{"formula": "Ca4YMg5", "sg": "P4/mmm", "xc": "r²SCAN", "average Bader volume of Ca [Å3]": 18.3, "average Bader volume of Y [Å3]": 25.6, "average Bader volume of Mg [Å3]": 41.4}
{"formula": "BaPtSn2", "sg": "R-3m", "xc": "r²SCAN", "average Bader volume of Ba [Å3]": 29.5, "average Bader volume of Pt [Å3]": 28.8, "average Bader volume of Sn [Å3]": 27.9}
{"formula": "Na2NiRh2S6", "sg": "C2/m", "xc": "r²SCAN", "average Bader volume of Na [Å3]": 9.5, "average Bader volume of Ni [Å3]": 9.3, "average Bader volume of Rh [Å3]": 14.1, "average Bader volume of S [Å3]": 24.7}
{"formula": "Nb5Rh6Sn", "sg": "Cmmm", "xc": "r²SCAN", "average Bader volume of Nb [Å3]": 13.6, "average Bader volume of Rh [Å3]": 17.6, "average Bader volume of Sn [Å3]": 16.2}